crystal, symmetry, system, functional, remark, result
trigonal ordered Ga0.5Al1.5NSb, "P3m1, No. 156", -, GGA-PBEsol, doubtful: it relaxed to a cell whose proportions differ from the given one's by over 8%, density of states within about 0.2 eV of the Fermi level 0.347 states/eV per atom
HfTi2N2, Immm, -, HSE06 hybrid DFT, -, density of states within about 0.2 eV of the Fermi level 0.272 states/eV per atom; shear modulus (Hill average) 151.2 GPa; Young's modulus (Hill average) 368.2 GPa; Poisson's ratio (Hill average) 0.217; longitudinal speed of sound in a polycrystal 7.134 km/s; transverse speed of sound in a polycrystal 4.287 km/s
Ti4SeS, P-6m2, on the lattice of Hf4SeS, revTPSS, "doubtful: the average over energy may be far from the value at the Fermi level itself, and can even change the other way", density of states within about 0.2 eV of the Fermi level 0.877 states/eV per atom
cubic AsCu3Se4, "P-43m, No. 215", -, TPSS, -, density of states within about 0.2 eV of the Fermi level 0.438 states/eV per atom
tetragonal Te2Y, "P4/nmm, No. 129", -, GGA-PBEsol, -, density of states within about 0.2 eV of the Fermi level 0.189 states/eV per atom
trigonal FeNb2, "P-3m1, No. 164", at 2.5 GPa, HSE06 hybrid DFT, -, density of states within about 0.2 eV of the Fermi level 0.335 states/eV per atom
monoclinic ordered HgS0.25Se0.25Te0.5, "C2/m, No. 12", -, optB86b-vdW, -, density of states within about 0.2 eV of the Fermi level 0.573 states/eV per atom
trigonal HfSe3TeV, "P3m1, No. 156", on the lattice of HfTaSe3Te, HSE06 hybrid DFT, -, density of states within about 0.2 eV of the Fermi level 0.253 states/eV per atom; spin polarisation near the Fermi level 50.57 %; largest spin moment on one atom 1.829 μB
Sc2O, P-3m1, "(11-20) surface, 4.8 Å film", GGA-PBEsol, -, density of states within about 0.2 eV of the Fermi level 1.247 states/eV per atom
rhombohedral AgAu4Ga2La, "R-3m, No. 166", "(11-20) face, 8.9 Å film", r2SCAN meta-GGA, doubtful, density of states within about 0.2 eV of the Fermi level 0.416 states/eV per atom
tetragonal AlNbNi2, "P4/mmm, No. 123", -, AM05, -, density of states within about 0.2 eV of the Fermi level 0.693 states/eV per atom; mean Fermi velocity 4.262 10⁵ m/s
gamma′-AlPt3, -, -1.5% uniaxial strain along [111], mBEEF, -, "density of states within about 0.2 eV of the Fermi level 0.564 states/eV per atom; mean Fermi velocity 4.079 10⁵ m/s; energy relative to the unstrained cell 3.778 meV/atom; uniaxial stress, positive in tension -5.755 GPa"
Ta8Hg, I4/mmm, -, r2SCAN+D3(BJ)-ATM+SOC, -, density of states within about 0.2 eV of the Fermi level 0.747 states/eV per atom
hexagonal Cu4Si2Ti3, "P-62m, No. 189", on the lattice of Ti3Cu4Ge2, r2SCAN meta-GGA, -, density of states within about 0.2 eV of the Fermi level 0.469 states/eV per atom
orthorhombic CoSbTe, "Pmn21, No. 31", on the lattice of IrSbTe, r2SCAN meta-GGA, -, density of states within about 0.2 eV of the Fermi level 0.227 states/eV per atom
hexagonal Ag3Au3Ga, "P63/m, No. 176", "(10-11) face, 7.6 Å film", HSE06 hybrid DFT, -, density of states within about 0.2 eV of the Fermi level 0.348 states/eV per atom